Computed values

LaPd4As3 in P4/mmm by r2SCAN → stiffness coefficient c11 174 GPa, stiffness coefficient c12 77.3 GPa, stiffness coefficient c13 108 GPa, stiffness coefficient c33 152 GPa, stiffness coefficient c44 33.7 GPa, stiffness coefficient c66 27.9 GPa
monoclinic Rb3InSi5O12(OH)2 in No. 9 by r2SCAN → stiffness coefficient c11 102 GPa, stiffness coefficient c12 44.9 GPa, stiffness coefficient c13 17.1 GPa, stiffness coefficient c22 96.8 GPa, stiffness coefficient c23 19.3 GPa, stiffness coefficient c33 92.4 GPa
tetragonal WRh5Pt2 in No. 139 by r2SCAN → stiffness coefficient c11 443 GPa, stiffness coefficient c12 220 GPa, stiffness coefficient c13 202 GPa, stiffness coefficient c33 425 GPa, stiffness coefficient c44 155 GPa, stiffness coefficient c66 202 GPa
double perovskite Sr2CaTeO6 by r2SCAN → stiffness coefficient c11 202 GPa, stiffness coefficient c12 96.3 GPa, stiffness coefficient c13 76.3 GPa, stiffness coefficient c22 189 GPa, stiffness coefficient c23 65.2 GPa, stiffness coefficient c33 224 GPa
MgV2O4 in P1 by r²SCAN+U → stiffness coefficient c24 -18.3 GPa, stiffness coefficient c25 0.0 GPa, stiffness coefficient c26 5.9 GPa, stiffness coefficient c34 -2.0 GPa, stiffness coefficient c35 -1.3 GPa, stiffness coefficient c36 -3.4 GPa
orthorhombic YbRhIn4 in No. 51 by r2SCAN → stiffness coefficient c44 46.3 GPa, stiffness coefficient c55 40.5 GPa, stiffness coefficient c66 47.9 GPa
spinel mercury indium sulfide by r2SCAN → stiffness coefficient c11 86.7 GPa, stiffness coefficient c12 65.0 GPa, stiffness coefficient c44 37.6 GPa
tetragonal Ca2YAu2 in No. 127 by r2SCAN → stiffness coefficient c11 86.3 GPa, stiffness coefficient c12 44.2 GPa, stiffness coefficient c13 43.7 GPa, stiffness coefficient c33 64.9 GPa, stiffness coefficient c44 28.4 GPa, stiffness coefficient c66 23.9 GPa